Computed values

According to WC, Rh6Al2B [Fm-3m, No. 225] has a density of electronic states g(E) within roughly 0.2 eV on either side of the Fermi level of 0.735 states/eV per atom.

At the DFT-LDA level, PdAuIn2 [Fm-3m] (on the lattice of PdNiIn2) shows a density of electronic states g(E) within roughly 0.2 eV on either side of the Fermi level of 0.213 states/eV per atom and a mean magnitude of the group velocity on the Fermi surface of 12.58 10⁵ m/s.

According to r2SCAN meta-GGA, In3Te4 [R-3m] (+3% uniaxial strain along [0001]) has a density of electronic states g(E) within roughly 0.2 eV on either side of the Fermi level of 0.189 states/eV per atom.

At the DFT-LDA level, Sr2Co3O5 [Cmmm, No. 65] shows a density of electronic states g(E) within roughly 0.2 eV on either side of the Fermi level of 0.932 states/eV per atom, a near-E_F spin polarization of -71.34 % and a max. atomic spin moment m_s of 1.914 μ_B.

According to DFT (PBEsol), PtAu2Zn3 [P4/mmm, No. 123] (in the NiAu2Zn3 lattice) has a density of electronic states g(E) within roughly 0.2 eV on either side of the Fermi level of 0.313 states/eV per atom.

According to DFT (PBEsol), BaGdS2 [R-3m, No. 166] has a density of electronic states g(E) within roughly 0.2 eV on either side of the Fermi level of 0.814 states/eV per atom, a mean magnitude of the group velocity on the Fermi surface of 2.779 10⁵ m/s, a near-E_F spin polarization of -59.67 % and a max. atomic spin moment m_s of 6.711 μ_B.

At the r2SCAN meta-GGA level, VRh3 [P63/mmc] shows a density of electronic states g(E) within roughly 0.2 eV on either side of the Fermi level of 0.595 states/eV per atom.

According to LDA (VWN), δ-AuSn [P63/mmc] has a density of electronic states g(E) within roughly 0.2 eV on either side of the Fermi level of 0.329 states/eV per atom and a mean magnitude of the group velocity on the Fermi surface of 11.39 10⁵ m/s.

According to r2SCAN meta-GGA, NbV4Co5 [P4/mmm, No. 123] (in the NbV4Rh5 lattice) has a density of electronic states g(E) within roughly 0.2 eV on either side of the Fermi level of 1.350 states/eV per atom.

At the MS0 level, Sr2IrCuC [P4/mmm, No. 123] shows a density of electronic states g(E) within roughly 0.2 eV on either side of the Fermi level of 0.357 states/eV per atom.

According to PBEsol+SOC, HfMnCoPt [Pmmm, No. 47] (in the VMnCoPt lattice) has a density of electronic states g(E) within roughly 0.2 eV on either side of the Fermi level of 0.811 states/eV per atom, a max. atomic spin moment m_s of 1.769 μ_B and a max. abs. orbital moment on a single atom of 0.050 μ_B.

At the DFT-LDA level, NiHf [Pm-3m] (on the lattice of NiTi) shows a density of electronic states g(E) within roughly 0.2 eV on either side of the Fermi level of 0.795 states/eV per atom, a mean magnitude of the group velocity on the Fermi surface of 5.728 10⁵ m/s and a max. atomic spin moment m_s of 0.000 μ_B.

At the rev-vdW-DF2 level, WInOCl4 [C2/m, No. 12] (remark: doubtful: the average over energy may be far from the value at the Fermi level itself, and can even change the other way) shows a density of electronic states g(E) within roughly 0.2 eV on either side of the Fermi level of 0.794 states/eV per atom.

At the DFT-LDA level, B2 TiRu [Pm-3m] (+6.75% shear strain between [001] and [110]) shows a density of electronic states g(E) within roughly 0.2 eV on either side of the Fermi level of 0.260 states/eV per atom, a mean magnitude of the group velocity on the Fermi surface of 7.394 10⁵ m/s, a strain energy E_s of 18.55 meV/atom and a τ of 6.495 GPa.

At the WC level, ruthenium monosilicide [Pnma, No. 62] (in the NiSi lattice) shows a density of electronic states g(E) within roughly 0.2 eV on either side of the Fermi level of 0.653 states/eV per atom.

According to DFT (PBEsol), Sr2Ni2As2N (010) [C2/m, No. 12] (film thickness 9.9 Å) has a density of electronic states g(E) within roughly 0.2 eV on either side of the Fermi level of 0.607 states/eV per atom.